Calculated properties

r2SCAN meta-GGA predicts that TiMo3C4 (No. 164) has a density of 7.82 g/cm³, a cohesive energy (E_coh) of 6.77 eV/atom and a DOS at the Fermi level of 0.407 per eV per atom.
r2SCAN meta-GGA gives BaVNiP2 (No. 119) a K0 of 78 GPa.
HSE06 hybrid DFT predicts that the In 3d5/2 core level of indium gallium zinc oxide (No. 63) has a binding energy relative to the valence band maximum of 439.61 eV.
r2SCAN+rVV10 shifted to the HSE06 gap gives Ca2SnSe3 (P-3m1) an ordinary refractive index at 589 nm of 3.09 and an index of refraction along c at a wavelength of 589 nm of 3.11.
r2SCAN+rVV10 gives MnFe2Co3 (No. 123) ((110) plane strained biaxially by +2.4%, remaining dimensions unchanged) a theoretical band gap of 0.00 eV.
r2SCAN+rVV10 predicts that a (001) slab of Ta2Se (No. 129) has a surface energy per unit area of 0.28 J/m^2.
r2SCAN+rVV10 with HSE06 band edges gives interstitial H in CdIn4P4Se (R3m) (in the growth that favours it most) (remark: further charges may be stable) a formation energy E_f of the defect with charge +1 for a Fermi level at the top of the valence band of 0.64 eV and a formation energy E_f of the defect with charge -1 for a Fermi level at the top of the valence band of 2.98 eV.
r2SCAN+rVV10 predicts that CuZnMnSnSe4 (I-4) has a G of 11.6 GPa, a Young's modulus E of 32.6 GPa, a Poisson's ratio (μ) of 0.40, a density of 5.23 g/cm³, a bulk modulus of elasticity of 56.4 GPa and an A^U of 0.14.
HSE06 with spin–orbit coupling gives holes in BaSb (No. 189) a Seebeck coefficient S at T = 600 K and doping concentration 1e+18 cm⁻³ of 320 uV/K, a Seebeck coefficient S at T = 600 K and doping concentration 1e+19 cm⁻³ of 318 uV/K and a Seebeck coefficient S at T = 600 K and doping concentration 1e+20 cm⁻³ of 145 uV/K.
r2SCAN with HSE06 band edges gives Si vacancy in SrMg3SiN4 (I41/a) an emission FWHM at 300 K for electron capture in charge state -1 of 0.47 eV.
r2SCAN+rVV10 with HSE06 band edges predicts that Cr at the Mg position (Cr_Mg) in Ba2MgBiSb (No. 36) (defect formation energy minimized over growth conditions) has a formation energy with the Fermi level at midgap of 1.08 eV.
PET-OMat-S (machine-learned potential) gives HfV2Te4 (C2/m) (remark: not the ground state) a Voigt–Reuss–Hill shear modulus of 29.20 GPa, a polycrystalline Young's modulus (Hill) of 72.58 GPa, a Hill-averaged Poisson ratio of 0.243, a longitudinal sound velocity vl (polycrystalline) of 3.458 km/s, a transverse sound velocity vt of the polycrystalline aggregate of 2.015 km/s and a θD from elastic constants of 224.4 K.